Simulation summary

Ho2SbO2 [I4/mmm]
functional: DFT-r2SCAN
remark: 4f levels left out
hull distance: 0.0 meV per atom
total DOS at the Fermi energy: 0.12 per eV per atom
bare Sommerfeld coefficient: 1.45 mJ/(mol K²)
mass density: 8.38 g cm⁻³
formation enthalpy with spin-orbit coupling: -3.023 eV/atom

Ag2 Cl5 Zn1 [C2/c]
functional: r²SCAN+rVV10
hull distance: 77 meV per atom
cohesive energy per atom: 2.68 eV/atom
total DOS at the Fermi energy: 0.53 per eV per atom
bare Sommerfeld coefficient: 10.00 mJ/(mol K²)
mass density: 3.79 g cm⁻³